Simulation summary

When NaNiO2 (sodium nickel oxide) (space group Pmmn, no. 59) is calculated with r²SCAN+U, the net moment per formula unit is 0.00 μB.
When KBi3O3SIF (space group P2_1/m, no. 11) is calculated with r²SCAN+rVV10, the net moment per formula unit is 0.00 μB.
When KYRuH6 (space group F-43m) is calculated with DFT (r2SCAN), the net moment per formula unit is 0.00 μB.
When MnB2 (manganese diboride) (space group P6/mmm, no. 191) is calculated with DFT (PBE) (remark: not the ground state), the net moment per formula unit is 1.80 μB.
When Cr23RuO72 (space group Pm) is calculated with r²SCAN+rVV10 (remark: the magnetic order is undecided), the net moment per formula unit is 2.00 μB.
We ran DFT (r2SCAN) on Ca2Cu3Ge5 (space group Ibam) and found that its net moment per formula unit is 0.00 μB.
We ran DFT (r2SCAN) on CrBrCl (space group Pmn2_1, no. 31) and found that its net moment per formula unit is 4.00 μB.
We ran DFT (r2SCAN) on Cu4MnSe4 (space group P-43m, no. 215) and found that its net moment per formula unit is 0.00 μB.
When PrYS3 (space group R32, no. 155) is calculated with DFT (r2SCAN) (remark: 4f moments left out), the net moment per formula unit is 0.00 μB.
When Ag2GeS3 (space group Cmc2_1, no. 36) is calculated with DFT (r2SCAN), the net moment per formula unit is 0.00 μB.
When Ba2MnHg2As2O2 (space group I4/mmm, no. 139) is calculated with DFT (r2SCAN), the net moment per formula unit is 0.00 μB.
When MgTlAs (space group P4/nmm, no. 129) is calculated with optB86b-vdW, the net moment per formula unit is 0.00 μB.
We ran DFT (PBEsol) on O'3-sodium manganese dioxide (remark: not the ground state) and found that its net moment per formula unit is 4.0 μB.
When YAlSe3 (space group Pm, no. 6) is calculated with r²SCAN+rVV10, the net moment per formula unit is 0.00 μB.
When ThAuSi (space group I4_1md, no. 109) is calculated with DFT (r2SCAN), the net moment per formula unit is 0.00 μB.
When CaPtSn (space group P-62m, no. 189) is calculated with DFT (r2SCAN), the net moment per formula unit is 0.00 μB.